First-principles data

r²SCAN+rVV10 run on cubic YPt₂(100) on top of cubic YSb(100) finished: work per unit area to separate the interface into two free surfaces = 1.89 J/m², shortest interatomic distance across the interface = 2.65 Å, contact potential difference V_CPD = 0.36 eV
r²SCAN+rVV10 run on tetragonal Cu₂ZnSnS₄(100) on top of tetragonal Sr₃Ti₂O₇(001) finished: shortest interatomic distance across the interface = 2.96 Å
HSE06 run on TaRu2Co (space group P4/mmm) (remark: doubtful: it includes the strain energy of another functional's geometry) finished: ΔEf = -0.08 eV/atom
G₀W₀@r²SCAN+U run on Ti2VO5 (space group C2/c), start: r²SCAN+U finished: CBM exchange splitting (G0W0, r²SCAN+U starting point) = 0.00 eV, spin splitting ΔE_VBM (G₀W₀/r²SCAN+U) = 0.00 eV
PBEsol run on (100) tetragonal CaScTaIr₂ surface (space group #119), 8.7 Å thick finished: surface energy σ = 1.64 J/m²
HSE06 run on monoclinic Pb₂MnSnBr₈ (space group #10) finished: largest sphere-integrated Mn moment magnitude = 4.57 Bohr magnetons
r2SCAN run on cubic Hf₁₂Re₃Ir₄₉ (space group #225) finished: incompressibility = 316 GPa
r2SCAN run on (010) triclinic Cu₂CdZn₃Ga₂S₈ surface (space group #1) finished: surface energy σ = 0.48 J/m²
r²SCAN+rVV10 run on GaV2Te4 (space group C2/m) finished: modulus of the V atomic spin moment with SO coupling = 2.07 Bohr magnetons
r2SCAN run on monoclinic Pd₈AlBi₂ (space group #12) finished: ε1 at 633 nm = -7.9, imaginary dielectric function ε2(633 nm) = 20
r2SCAN run on tetragonal Ba₃Sc₂Cu₂O₅S₂ (space group #139), ε_biax = +1% in the (110) plane finished: hole effective mass (harmonic mean over directions) = 1.287 m_0, E(ε) − E(0) = 1.585 meV per atom, ⟨σ∥⟩ (tension positive) = 1.723 GPa
r²SCAN+rVV10 run on triclinic Ag(C₆H₆N₄)(PF₆) (space group #2) finished: incompressibility = 26 GPa
r2SCAN run on orthorhombic Pd₃Ag₂Zn (space group #65) finished: volume per atom = 15.4 A^3/atom
r2SCAN run on V6Mo5As (space group Immm) finished: reflectance dip wavelength = 520 nm, reflectivity at the bottom of the spectral dip = 58 %
r2SCAN run on (001) double perovskite strontium nickel molybdate surface (space group #87) finished: surface energy σ = 1.25 J/m²
r²SCAN+rVV10 run on triclinic C₂H₉N₄NaO₃S (space group #2) finished: bulk/shear modulus ratio = 2.52, longitudinal speed of sound = 4.51 km/s, shear wave velocity = 2.29 km/s, mean sound velocity vm = 2.57 km/s, Debye temperature (ΘD) = 359 K, glass limit of κ_lat = 1.1 W/mK
r2SCAN run on orthorhombic titanium aluminide (space group #63) finished: CIELAB lightness = 76, CIELAB a* (+ red, − green) = 0.00, b* (CIELAB color) = 0.00, chroma in the CIE L*a*b* colour space = 0.00
PBEsol+D3(BJ) run on tetragonal Mg₂SeS (space group #115), ε_[100] = -2%, uniaxial finished: electron effective mass = 0.24 m_0
HSEsol run on rhombohedral silver indium sulfide (space group #166) finished: calculated bandgap = 0.81 eV; vs lab value: AgInS2 (chalcopyrite, I-42d): band gap = 1.91 eV (300 K, direct, photoconductivity)
r²SCAN+rVV10 shifted to the HSE06 gap run on orthorhombic BaTbAgTe₃ (space group #63) finished: refractive index in the long-wavelength limit = 2.83, high-frequency dielectric constant = 7.99, refractive index at 589 nm = 3.21, optical birefringence (λ → ∞) = 0.070, Δn(589 nm) = 0.025, direct absorption edge (α = 1 μm⁻¹) = 1.72 eV
r²SCAN+rVV10 run on I4/mcm W5Si3(110) on P-3m1 ZrSe2(0001) finished: shortest interatomic distance across the interface = 2.55 Å, interface dipole potential step ΔV = -0.54 eV
r²SCAN+SOC run on Ag2MgGeS4 (space group I-4), holes finished: Seebeck coefficient α for a doping density of 1e+18/cm³ at 900 K = 820 μV K⁻¹, Seebeck coefficient α for a doping density of 1e+19/cm³ at 900 K = 621 μV K⁻¹, Seebeck coefficient α for a doping density of 1e+20/cm³ at 900 K = 423 μV K⁻¹, Seebeck coefficient α for a doping density of 1e+21/cm³ at 900 K = 224 μV K⁻¹
r²SCAN+D4 run on Be3Cd2Zn2Te7 (space group R3m) (remark: doubtful: it includes the strain energy of another functional's geometry) finished: ΔEf = -0.45 eV/atom
r2SCAN run on triclinic Mg₂In₆Sn (space group #2) finished: elastic tensor component C44 = 13.7 GPa, elastic tensor component C55 = 17.5 GPa, elastic tensor component C66 = 10.0 GPa, elastic tensor component C14 = 0.2 GPa, elastic tensor component C15 = 0.1 GPa, elastic tensor component C16 = -4.4 GPa